Computed values

* sodium lanthanum oxide (Na3LaO3) (P-31m): r²SCAN unit cell volume (14 atoms) 219.8 Å³
* strontium manganese antimonide (SrMnSb2) (P4/nmm): PET-OMat-S (machine-learned potential) (remark: not the ground state) unit cell volume (8 atoms) 219.7 Å³
* strontium zirconium ruthenium oxide (Sr3ZrRuO7) (I4mm): r²SCAN unit cell volume 337.8 Å³, number of atoms in the cell 24, volume per atom 14.07 Å³
* H4GaNF4 (I4/mcm): LDA unit cell volume (40 atoms) 333.4 Å³, volume per atom 8.334 Å³
* TaAu5 intermetallic (P4/mmm): TM unit cell volume (6 atoms) 102.6 Å³
* rock-salt HfN (Fm-3m): r²SCAN unit cell volume 92.95 Å³, number of atoms in the cell 8
* tin dioxide (SnO2) (C2/c): rigid-ion Morse (force field) unit cell volume 731.6 Å³, number of atoms in the cell 48, volume per atom 15.24 Å³
* Sc4Hf2Zr (Immm): r²SCAN unit cell volume (14 atoms) 331.8 Å³
* lutetium copper oxide (LuCuO2) (P6_3/mmc): PBEsol+U unit cell volume 115.8 Å³, number of formula units Z 2
* Sr2PO3N (C2/m): r²SCAN unit cell volume (28 atoms) 385.8 Å³, volume per atom 13.78 Å³
* hexagonal delafossite ScCuO2: TM unit cell volume (8 atoms) 102.7 Å³, volume per atom 12.84 Å³
* AgInSb (Ima2): r²SCAN unit cell volume 284.3 Å³, number of formula units Z 4